crystal  space group  system  functional  result
Mg3VS4  #123  temperature: 300, grain: 20  r²SCAN+rVV10  r2SCAN BTE 4ph share of heat-carrying phonon scattering at T = 300 K 14.7 %; cutoff MFP giving half of the total lattice thermal conductivity at 300 K by the BTE with the r2SCAN meta-GGA 28.2 nm
Be4B6O12S  #217  temperature: 300  r2SCAN  r2SCAN BTE 4ph share of heat-carrying phonon scattering at T = 300 K 2.3 %
Ge3As2P  #12  -  r²SCAN+rVV10  r2SCAN BTE 4ph share of heat-carrying phonon scattering at T = 300 K 6.0 %